DFT results

| formula | symmetry | system | method | result |
|---|---|---|---|---|
| CdMg5S6(21-30) surface | P31m, #157 | - | r2SCAN meta-GGA | γ_surf 0.62 J/m² |
| WP2(010) (Cmc21)/CuSe2(001) (Pnnm) interface | - | - | r2SCAN+rVV10 | interfacial work of separation 1.25 J/m²; shortest film–substrate distance 2.25 Å; contact potential difference Φ(film) − Φ(substrate) -0.210 eV |
| N3Sr2V | C2/c, #15 | - | r2SCAN meta-GGA | electron polaron coupling constant α 1.91; polaron binding energy for electrons 99 meV; conduction-band polaron mass 1.3 m₀; Fröhlich coupling constant α for holes 2.55; hole-polaron binding energy E_b 132 meV; m* (hole polaron) 2.8 m₀ |
| HoIS | Pmmn, #59 | 2D form, 1 layer | rVV10 | vacuum work function 6.26 eV |